First-principles data

compound & space group & case & functional & result \\
\hline
AgPS & Pnma, no. 62 & - & HSE06 with spin–orbit coupling & undoped Seebeck coefficient α at 600 K (scattering rate ∝ DOS) 476 μV K⁻¹; undoped Seebeck coefficient α at 900 K (scattering rate ∝ DOS) 245 μV K⁻¹ \\
Ni$_3$SrBa & P3m1, no. 156 & - & r2SCAN+rVV10 & spontaneous magnetization 0.044 T; spin polarisation at the Fermi level -39 % \\
ordered Ba$_{0.75}$Sr$_{0.25}$O & Pm$\bar{3}$m, no. 221 & holes in the valence band & r2SCAN with spin–orbit coupling & thermoelectric power (TEP) at 600 K with doping of 1e+18 per cubic centimetre 752 μV K⁻¹; thermoelectric power (TEP) at 600 K with doping of 1e+19 per cubic centimetre 554 μV K⁻¹; thermoelectric power (TEP) at 600 K with doping of 1e+20 per cubic centimetre 360 μV K⁻¹; thermoelectric power (TEP) at 600 K with doping of 1e+21 per cubic centimetre 183 μV K⁻¹ \\
NaLiBrCl & P63mc & - & r2SCAN+rVV10 shifted to the HSE06 gap & static refractive index n(0) 1.62; electronic dielectric constant 2.63; index of refraction at 589 nm 1.64; static electronic birefringence 0.008; refractive-index anisotropy at 589 nm 0.009; ν$_d$ 43 \\